First-principles data

## Cs4HgP2 (R-3m, No. 166), temperature: 300
Boltzmann equation in PET-MAD (on a structure that the potential relaxed and DFT didn't) results
free path beyond which half of the heat is carried at 300 K by the Boltzmann equation in a learned potential: 10.3 nm

## HfTiSn (P63/mmc)
DFT-r2SCAN results
calculated band gap: 0.00 eV

## BaLa2ThO6 (P21/m, No. 11)
DFT-r2SCAN results
density: 7.47 g/cm³
cohesive energy: 6.86 eV/atom

## BaAg2TiSe4 (Pma2, No. 28)
DFT-r2SCAN results
density: 4.89 g/cm³
energy above competing phases: 27 meV/atom
cohesive energy: 3.95 eV/atom

## SiGe (P-3m1), +2% biaxial strain in the (0001) plane
DFT-r2SCAN results
energy relative to the unstrained cell: 10.83 meV/atom
mean in-plane stress, positive in tension: 4.037 GPa

## HgI4 (C222, No. 21)
r²SCAN+rVV10 results
density: 5.35 g/cm³
energy above competing phases: 85 meV/atom
cohesive energy: 1.43 eV/atom
states at Fermi level: 0.17 per eV per atom

## Pt2BeSi3 (P-4m2, No. 115)
DFT-r2SCAN results
density: 8.90 g/cm³
cohesive energy: 5.36 eV/atom
states at Fermi level: 0.289 per eV per atom

## zinc-doped GaAs with a dopant concentration of 10^17.85 cm⁻³, annealed at 400 °C after growth at 720 °C, an anion share of 0.5 and a hydrogen partial pressure of 10^−1 bar
HSE (33% exact exchange) defect energies in mass action results
log10 of the holes per cm³: 17.78
supersaturation: -0.776 eV

## SnSi4C5 (R3m), +1.6% uniaxial strain along [0001]
DFT-PBEsol results
hole mass (harmonic mean over directions): 0.567 m_e

## LaAl4 (I4/mmm)
PBEsol with the coupling to phonons results
Sommerfeld coefficient γ: 8.69 mJ/(mol K²)

## AuXeF5 (Cm, No. 8)
r²SCAN+D4 results
volume: 16.9 Å³ per atom

## Th3RuBe2Al3 (P-62m)
DFT-r2SCAN results
formation energy: -0.38 eV per atom